DFT results

r²SCAN predicts that CaPd6In5 (space group Cmmm, #65) has a calcium 3d density of states at the Fermi energy per eV per calcium atom of 0.23, a palladium 4d density of states at the Fermi energy per eV per palladium atom of 0.19, an indium 5s density of states at the Fermi energy per eV per indium atom of 0.071 and an indium 5p density of states at the Fermi energy per eV per indium atom of 0.33.
PBE0 predicts that a Li dopant on a Zn site in InGaZnO4 (space group P2/m, #10) (ordered alloy structure) has a (+1/0) defect level above the top of the valence band of 0.57 eV and a (0/-1) defect level above the top of the valence band of 0.98 eV.
r²SCAN+rVV10 gives NbO(SeO3)F (space group C2/c, #15) a ρ_calc of 4.47 g/cc, an E_hull (compound itself excluded from the hull) of 30 meV/atom and a cohesive energy of the solid of 5.18 eV atom⁻¹.
DFT-LDA predicts that NiAs-type AlP (space group P6_3/mmc, #194) (under an applied pressure of 8 GPa) has an average DOS within approximately ±0.2 eV of the Fermi level of 0.170 states/eV per atom and a ⟨vF⟩ of 5.955 10⁵ m/s.